Within r²SCAN shifted to the HSE06 gap, ordered CuIn0.5Al0.5S2 (I-42m, No. 121) is found to have a refractive index at long wavelengths of 2.49, an electronic permittivity of 6.20, a refractive index at 589 nm of 2.71, a birefringence at long wavelengths of 0.040, a birefringence at 589 nm of 0.177 and an onset of direct absorption at 1 per μm of 1.80 eV.